Cu5SbTe2 (I4/mmm)
functional: LDA
lowest zone-center optical phonon frequency (negative if imaginary): 49.12 1/cm

tetragonal Mo₂Si (I4/mcm, tetragonal), +5.4% shear, axes [100] and [001]
functional: r2SCAN
lowest zone-center optical phonon frequency (negative if imaginary): 138.7 1/cm

BSi2As (I-42d), +0.5% biaxial strain in the (100) plane
functional: HSE06
lowest zone-center optical phonon frequency (negative if imaginary): 157.7 1/cm

TaW3C2N2 (P3m1)
functional: PET-OMAD-S (machine-learned potential)
lowest zone-center optical phonon frequency (negative if imaginary): 93.15 1/cm